## Fe2MnNi4Pt4 (space group Immm)
PBEsol results
unit cell volume: 276.8 Å³
number of formula units Z: 2

## CaO6PbZr2 (space group Pmm2)
MACE-MPA-0 (machine-learned potential) results
unit cell volume: 150.5 Å³
number of atoms in the cell: 10

## Ti21W2O48 (space group Pmm2)
r²SCAN results
volume of the conventional unit cell: 757.6 Å³
number of formula units Z: 1
volume per atom: 10.67 Å³

## magnesium cyanamide (space group R-3m)
PET-OMat-S (machine-learned potential) results
cell volume V (hexagonal axes, 12 atoms): 134.4 Å³
volume per atom: 11.20 Å³

## KCuZrTe3 (space group P21/m)
r²SCAN results
volume of the unit cell (Z = 2): 367.6 Å³

## AgSe3 (space group Im-3m)
PBEsol results
volume of the conventional unit cell: 163.4 Å³
number of atoms in the cell: 8
volume per atom: 20.43 Å³

## potassium hexachloroplumbate (space group P312)
r²SCAN+rVV10 results
volume of the conventional unit cell: 295.6 Å³
number of atoms in the cell: 9
volume per atom: 32.84 Å³

## ordered NbSe1.75S0.25 (space group P3m1)
r²SCAN+rVV10 results
cell volume: 261.7 Å³
number of atoms in the cell: 12

## NaAsF6 (space group Cm)
r²SCAN results
unit cell volume: 250.9 Å³
number of atoms in the cell: 16
volume per atom: 15.68 Å³

## corundum-type cobalt(III) oxide
r²SCAN+U results
volume of the conventional unit cell (hexagonal axes): 254.7 Å³
number of atoms in the cell: 30

## Na3GaH6 (space group Fm-3m)
HSE12s results
unit cell volume (Z = 4): 466.0 Å³

## Zn2ZrN2 (space group P-3m1)
SG4 results
cell volume V (5 atoms): 61.69 Å³

## CuV (space group Pm-3m)
HISS results
cell volume V (2 atoms): 25.58 Å³
volume per atom: 12.79 Å³

## La4Sb5Th (space group I4/m)
PBEsol results
cell volume V: 660.0 Å³
number of atoms in the cell: 20

## Al2GaP2Sb (space group I-4m2)
r²SCAN results
unit-cell volume (12 atoms): 277.9 Å³

## GeLaNO2 (space group Imma)
BEEF-vdW results
unit-cell volume: 240.9 Å³
number of formula units Z: 4

## AuSb2Tl5 (space group R-3m)
r²SCAN+rVV10 results
cell volume V (hexagonal axes): 686.4 Å³
number of formula units Z: 3

## As2GaIn4P3 (space group R3m)
GFN1-xTB (tight binding) results
unit-cell volume (hexagonal axes): 778.5 Å³
number of formula units Z: 3
volume per atom: 25.95 Å³

## RuRhNi (space group I4mm)
PET-OMat-S (machine-learned potential) results
unit cell volume (Z = 2): 77.71 Å³
volume per atom: 12.95 Å³

## Zn2SiO4 (space group Cmmm)
r²SCAN results
conventional cell volume: 134.7 Å³
number of atoms in the cell: 14
volume per atom: 9.619 Å³

## CaF2-type Ga2Pt
PBE results
cell volume V (Z = 4): 217.3 Å³
volume per atom: 18.11 Å³

## Cr2MnTe4 (space group P-1)
PET-OMat-S (machine-learned potential) results
volume of the unit cell (Z = 1): 174.7 Å³
volume per atom: 24.96 Å³

## AlTi7 (space group P-6m2)
r²SCAN results
conventional cell volume: 136.0 Å³
number of atoms in the cell: 8

## ordered Sn0.2Si0.3Ge0.5 (space group R3m)
PET-MAD-S 1.6 (machine-learned potential) results
volume of the unit cell (hexagonal axes, 30 atoms): 727.2 Å³

## K3La2NpS6 (space group C2/m)
r²SCAN+rVV10 results
cell volume: 675.8 Å³
number of atoms in the cell: 24

## La3Rh2AgIn3 (space group P-62m)
PET-MAD-S 1.6 (machine-learned potential) results
volume of the unit cell (9 atoms): 214.6 Å³

## PbAl2TiO6 (space group P-3m1)
PBE+D3(BJ) results
volume of the conventional unit cell: 113.7 Å³
number of formula units Z: 1
volume per atom: 11.37 Å³

## rock-salt sodium bromide
PBE+SOC results
unit cell volume (8 atoms): 219.4 Å³
volume per atom: 27.43 Å³

## Cd3HgS3Te (space group Cm)
SevenNet-l3i5 (machine-learned potential) results
volume of the unit cell: 459.7 Å³
number of atoms in the cell: 16
volume per atom: 28.73 Å³

## Ca3Mg2As2S2 (space group C2/m)
r²SCAN results
cell volume V (18 atoms): 417.4 Å³

## YIn2GaO6 (space group R3)
PBEsol results
unit cell volume (hexagonal axes): 367.5 Å³
number of formula units Z: 3

## RbCuO2 (space group Cmcm)
r²SCAN results
unit cell volume (Z = 4): 310.7 Å³
volume per atom: 19.42 Å³